Simulation summary

With rev-vdW-DF2, we obtain for beta-SnSe (Cmcm) a volume of the unit cell of 214.3 Å³, a number of atoms in the cell of 8 and a volume per atom of 26.78 Å³.

With r²SCAN, we obtain for hexagonal zirconium aluminum carbide Zr3Al3C5 (No. 194) a volume of the unit cell (22 atoms) of 268.2 Å³.

Calculations on orthorhombic cesium potassium chloride CsK2Cl3 (No. 71) with r²SCAN yield a volume of the unit cell (Z = 2) of 423.4 Å³.

With HSE06+D3, we obtain for rhombohedral Cs2Ba2Mg3(CO3)6 (No. 148) a volume of the unit cell (hexagonal axes, Z = 3) of 1227 Å³.

Calculations on tetragonal barium magnesium fluoride Ba2MgF6 (No. 139) with PBEsol yield a volume of the unit cell of 265.0 Å³ and a number of atoms in the cell of 18.

Calculations on monoclinic niobium carbide Nb10C7 (No. 12) with r²SCAN yield a volume of the unit cell of 442.3 Å³ and a number of formula units Z of 2.

Calculations on cubic Sr6SnSiNF (No. 216) with LDA yield a volume of the unit cell of 1026 Å³ and a number of formula units Z of 4.

Calculations on A15 Nb3Al (Pm-3n) with PBE yield a volume of the unit cell (8 atoms) of 139.9 Å³.